DFT results

We ran PBEsol+DMFT at 1200 K, paramagnetic on rutile NbO2 in P42/mnm (double counting: following, kelvin: 1200) and found that its DMFT bandgap E_g in the PM phase is 0.0 eV, its DMFT mass renormalization is 1.2, its Sommerfeld constant per formula unit calculated within DMFT is 4.3 mJ/(mol K²), its largest dynamically screened local magnetic moment along a single axis in the paramagnetic phase (DMFT) is 0.3 μB and its largest instantaneous local magnetic moment along one axis from DMFT is 1.44 μB. When NbO2 (I41/a) is measured, the band gap is 0.88 eV. When Au1 Li1 O2 in C2/m is calculated with r2SCAN, the mass density is 8.69 g/cc and the cohesive energy is 3.61 eV/atom.